{"formula": "CTi2", "sg": "P-3m1", "xc": "PBEsol+DMFT", "Sommerfeld constant [mJ/(mol K²)]": 4.929}
{"formula": "LiLaEuS3", "sg": "C2/m", "xc": "DFT (r2SCAN)", "formation energy relative to the convex hull [meV atom⁻¹]": 50, "E_coh per atom [eV/atom]": 4.96, "total DOS at the Fermi energy [per eV per atom]": 0.27, "γ_bare [mJ/(mol K²)]": 3.84, "ρ_calc [g/cm³]": 4.57}
{"formula": "Ti8CoZn3", "sg": "P4/mmm", "case": "+4.5% shear strain between [110] and [001]", "xc": "PBEsol+DMFT", "Sommerfeld constant [mJ/(mol K²)]": 31.61}
{"formula": "Ba4Nb3VO12", "sg": "Im-3m", "xc": "r2SCAN+U", "formation energy relative to the convex hull [meV atom⁻¹]": 15, "total DOS at the Fermi energy [per eV per atom]": 0.15, "γ_bare [mJ/(mol K²)]": 7.2, "ρ_calc [g/cm³]": 6.50}
{"formula": "BaSrMgS3", "sg": "Pnma", "xc": "r2SCAN+rVV10", "S_vib(50 K) [J/(mol K)]": 20.4, "S_vib(100 K) [J/(mol K)]": 65.4, "S_vib(200 K) [J/(mol K)]": 141.6, "S_vib(298 K) [J/(mol K)]": 195.0, "S_vib(600 K) [J/(mol K)]": 295.2, "S_vib(1000 K) [J/(mol K)]": 370.8}
{"formula": "pyrochlore La2Ir2O7", "xc": "r2SCAN, harmonic, at constant volume", "CV(298 K) from r2SCAN harmonic phonons [J/(mol K)]": 217}
{"formula": "Sc6ZnBi2", "sg": "P-62m", "xc": "DFT (r2SCAN)", "formation energy relative to the convex hull [meV atom⁻¹]": 13, "E_coh per atom [eV/atom]": 3.88, "total DOS at the Fermi energy [per eV per atom]": 0.49, "γ_bare [mJ/(mol K²)]": 10.35, "ρ_calc [g/cm³]": 5.84, "formation energy E_f calculated with spin–orbit coupling (SOC) [eV/atom]": -0.506}
{"formula": "Ag3Al5S9", "sg": "P21", "xc": "a learned potential, harmonic, at constant volume, without any electrons' part, on a structure that the potential relaxed and DFT didn't", "harmonic heat capacity at 298 K by a learned potential [J/(mol K)]": 366}
{"formula": "Rh3Al", "sg": "Pm-3m", "xc": "PBEsol+DMFT", "Sommerfeld constant [mJ/(mol K²)]": 9.276}
{"formula": "CdI2-type SnSe2", "xc": "r2SCAN+rVV10", "constant-volume heat capacity at 50 K [J/(mol K)]": 27.0, "constant-volume heat capacity at 100 K [J/(mol K)]": 53.4, "constant-volume heat capacity at 200 K [J/(mol K)]": 68.4, "constant-volume heat capacity at 298 K [J/(mol K)]": 71.7, "constant-volume heat capacity at 600 K [J/(mol K)]": 74.1, "constant-volume heat capacity at 1000 K [J/(mol K)]": 74.4, "experiment": "heat capacity 76.7 J/(mol K) (298.15 K)"}
{"formula": "NbB", "sg": "I41/amd", "case": "at 10 GPa", "xc": "PBEsol+DMFT", "Sommerfeld constant [mJ/(mol K²)]": 1.346, "experiment": "NbB (Cmcm) at ambient pressure: Sommerfeld coefficient 1.55 mJ/(mol K²)"}
{"formula": "ScTiCo4Al2", "sg": "P4/mmm", "xc": "DFT (r2SCAN)", "formation energy relative to the convex hull [meV atom⁻¹]": 0.0, "E_coh per atom [eV/atom]": 4.88, "total DOS at the Fermi energy [per eV per atom]": 0.24, "γ_bare [mJ/(mol K²)]": 4.48, "ρ_calc [g/cm³]": 6.21}
{"formula": "La3Ta2P2N4", "sg": "I4/mmm", "xc": "DFT (r2SCAN)", "formation energy relative to the convex hull [meV atom⁻¹]": 50, "E_coh per atom [eV/atom]": 6.43, "total DOS at the Fermi energy [per eV per atom]": 0.15, "γ_bare [mJ/(mol K²)]": 4.0, "ρ_calc [g/cm³]": 7.80, "formation energy E_f calculated with spin–orbit coupling (SOC) [eV/atom]": -1.551}
{"formula": "Ti3V", "sg": "Fm-3m", "xc": "DFT (r2SCAN)", "formation energy relative to the convex hull [meV atom⁻¹]": 0.0, "E_coh per atom [eV/atom]": 4.69, "total DOS at the Fermi energy [per eV per atom]": 0.90, "γ_bare [mJ/(mol K²)]": 8.48, "ρ_calc [g/cm³]": 4.79}
{"formula": "TmFe6Ga6", "sg": "Immm", "xc": "DFT (r2SCAN)", "formation energy relative to the convex hull [meV atom⁻¹]": 0.0, "total DOS at the Fermi energy [per eV per atom]": 0.39, "γ_bare [mJ/(mol K²)]": 12.1, "ρ_calc [g/cm³]": 8.38, "net moment of the non-4f electrons [μB per formula unit]": 13.04}
{"formula": "CaMoO3", "sg": "I4/mcm", "case": "on the lattice of SrMoO3", "xc": "PBEsol+DMFT", "Sommerfeld constant [mJ/(mol K²)]": 10.020}
{"formula": "Sc12NiIn3", "sg": "P4/mmm", "xc": "DFT (r2SCAN)", "formation energy relative to the convex hull [meV atom⁻¹]": 85, "E_coh per atom [eV/atom]": 4.03, "total DOS at the Fermi energy [per eV per atom]": 0.82, "γ_bare [mJ/(mol K²)]": 31.0, "ρ_calc [g/cm³]": 4.40}
{"formula": "ScPtCu2", "sg": "I4/mmm", "xc": "DFT (r2SCAN)", "formation energy relative to the convex hull [meV atom⁻¹]": 40, "E_coh per atom [eV/atom]": 4.99, "total DOS at the Fermi energy [per eV per atom]": 0.40, "γ_bare [mJ/(mol K²)]": 3.76, "ρ_calc [g/cm³]": 10.57, "formation energy E_f calculated with spin–orbit coupling (SOC) [eV/atom]": -0.607}
{"formula": "μ-Nb7Ni6", "xc": "DFT (r2SCAN)", "constant-volume heat capacity at 50 K [J/(mol K)]": 68, "constant-volume heat capacity at 100 K [J/(mol K)]": 191, "constant-volume heat capacity at 200 K [J/(mol K)]": 280, "constant-volume heat capacity at 298 K [J/(mol K)]": 303, "constant-volume heat capacity at 600 K [J/(mol K)]": 318, "constant-volume heat capacity at 1000 K [J/(mol K)]": 322}
{"formula": "Pt2CuB2", "sg": "I4/mmm", "xc": "DFT (r2SCAN)", "formation energy relative to the convex hull [meV atom⁻¹]": 46, "E_coh per atom [eV/atom]": 5.68, "total DOS at the Fermi energy [per eV per atom]": 0.18, "γ_bare [mJ/(mol K²)]": 2.15, "ρ_calc [g/cm³]": 13.74, "formation energy E_f calculated with spin–orbit coupling (SOC) [eV/atom]": -0.147}
{"formula": "AuCd-type MoPt", "xc": "PBEsol+DMFT", "Sommerfeld constant [mJ/(mol K²)]": 4.198}
{"formula": "NiAu5", "sg": "Cmmm", "xc": "DFT (r2SCAN)", "formation energy relative to the convex hull [meV atom⁻¹]": 66, "E_coh per atom [eV/atom]": 3.56, "total DOS at the Fermi energy [per eV per atom]": 0.43, "γ_bare [mJ/(mol K²)]": 6.06, "ρ_calc [g/cm³]": 17.61, "formation energy E_f calculated with spin–orbit coupling (SOC) [eV/atom]": 0.054}
{"formula": "PdRhCo3", "sg": "Cmmm", "xc": "PBEsol+DMFT", "Sommerfeld constant [mJ/(mol K²)]": 81.05}
{"formula": "TbNi2Ge2", "sg": "I4/mmm", "xc": "PBEsol+DMFT", "Sommerfeld constant [mJ/(mol K²)]": 8.690}
{"formula": "InAlS2", "sg": "I4/mcm", "xc": "DFT-PBEsol", "absolute entropy at 298.15 K [J/(mol K)]": 125.96}
{"formula": "ordered TiTa2.5Nb0.5", "sg": "I4/mmm", "xc": "DFT (r2SCAN)", "formation energy relative to the convex hull [meV atom⁻¹]": 61, "E_coh per atom [eV/atom]": 6.89, "total DOS at the Fermi energy [per eV per atom]": 1.35, "γ_bare [mJ/(mol K²)]": 12.76, "ρ_calc [g/cm³]": 12.74, "formation energy E_f calculated with spin–orbit coupling (SOC) [eV/atom]": 0.048}
{"formula": "ZrGaH", "sg": "Pnma", "xc": "DFT (r2SCAN)", "formation energy relative to the convex hull [meV atom⁻¹]": 4, "E_coh per atom [eV/atom]": 4.26, "total DOS at the Fermi energy [per eV per atom]": 0.14, "γ_bare [mJ/(mol K²)]": 1.02, "ρ_calc [g/cm³]": 6.92}
{"formula": "Ti2VGe6", "sg": "C222", "xc": "PBEsol+DMFT", "Sommerfeld constant [mJ/(mol K²)]": 9.288}
{"formula": "HfMn2P2", "case": "thin (100)-oriented layer, about 8 Å thick (on the ordered crystal's own axes)", "xc": "PBEsol+DMFT", "Sommerfeld constant [mJ/(mol K²)]": 43.185}
{"formula": "CrSiTe3", "sg": "R-3", "xc": "r2SCAN+rVV10", "constant-volume heat capacity at 50 K [J/(mol K)]": 45.5, "constant-volume heat capacity at 100 K [J/(mol K)]": 80.5, "constant-volume heat capacity at 200 K [J/(mol K)]": 107.0, "constant-volume heat capacity at 298 K [J/(mol K)]": 115.5, "constant-volume heat capacity at 600 K [J/(mol K)]": 122.0, "constant-volume heat capacity at 1000 K [J/(mol K)]": 124.0}
{"formula": "MgCu3Zn9", "sg": "C2/m", "xc": "DFT (r2SCAN)", "formation energy relative to the convex hull [meV atom⁻¹]": 28, "E_coh per atom [eV/atom]": 2.14, "total DOS at the Fermi energy [per eV per atom]": 0.26, "γ_bare [mJ/(mol K²)]": 7.8, "ρ_calc [g/cm³]": 7.28}
{"formula": "AlIn3P3As", "sg": "Pm", "xc": "DFT-PBEsol", "lowest q = 0 optical phonon frequency ν_opt (minus sign if imaginary) [1/cm]": 43.68, "mean coefficient of linear thermal expansion at T = 300 K [ppm/K]": 4.341, "average Grüneisen parameter at 300 K": 0.584, "heat capacity at constant pressure (300 K) [J/(mol K)]": 180.40, "absolute entropy at 298.15 K [J/(mol K)]": 248.40}